{"formula": "film of orthorhombic Cr₃C₂(001) on orthorhombic ScAlO₃(001)", "xc": "r2SCAN+rVV10", "remark": "this method failed a lab check: work of separation", "ideal work of separation [J/m²]": 2.17}
{"formula": "Li3USn2Se6", "sg": "C2/m", "xc": "r2SCAN meta-GGA", "U–Se nearest-neighbor distance [Å]": 2.76, "Li–Se nearest-neighbor distance [Å]": 2.78, "Sn–Se nearest-neighbor distance [Å]": 2.97}